Calculated properties

DFT (PBE) gives cubic perovskite CaH₃Rb a cell volume (Z = 1) of 93.65 Å³.
MACE-MPA-0 (machine-learned potential) predicts that rhombohedral intermetallic BaMgAuAg in #160 has a unit cell volume (hexagonal axes, 12 atoms) of 342.2 Å³.